DFT results

rhombohedral Ag₃AuO₂ in R3̄m
functional: r2SCAN meta-GGA
electron density-of-states effective mass: 2.5 m₀
300 K effective density of conduction-band states NC: 1e+20 per cm³
spacing of the two lowest CBs: 1.56 eV
valence-band hole effective mass: 0.61 m₀
density of states effective mass of holes: 1.3 m₀
hole effective density of states (Nv) at room temperature: 3.8e+19 per cm³

pyrochlore yttrium pyrogermanate in Fd3̄m, Hᵢ
functional: HSE06 hybrid DFT
(1+/1-) level relative to the valence band maximum: 4.22 eV
(1+/1-) level's depth below the conduction band minimum: 0.96 eV

orthorhombic Ca₂TiO₄ in Fddd, holes in the valence band
functional: HSE06 + spin-orbit coupling
maximum power factor divided by relaxation time at room temperature: 17 ×10¹⁰ W/(m K² s)
maximum power factor divided by relaxation time at 600 K: 22 ×10¹⁰ W/(m K² s)
maximum power factor divided by relaxation time at 900 K: 24 ×10¹⁰ W/(m K² s)

4H-silicon carbide, interstitial Ca diffusion, q=+2
functional: RPA+ on r²SCAN's orbitals
remark: this method missed its lab check
barrier height for (0 0 1) in-plane migration: 2.86 eV

Fm-3m Al(111) on Fm-3m ZrO2(111)
functional: r²SCAN+rVV10
minimum distance across the interface d_min: 1.89 Å
interface dipole: 0.276 eV

Li2BiSbTe4 in P2/m
functional: r²SCAN + spin-orbit coupling
bandgap (r2SCAN, SOC included): 0.49 eV

SrHI in P4/nmm
functional: r²SCAN+rVV10
electron effective mass: 0.45 m₀

monoclinic AgZnGaTe₃ in Cm, holes in the valence band
functional: HSE06 + spin-orbit coupling
maximum power factor divided by relaxation time at room temperature with a Seebeck coefficient magnitude of at least 100 μV/K: 6.7 ×10¹⁰ W/(m K² s)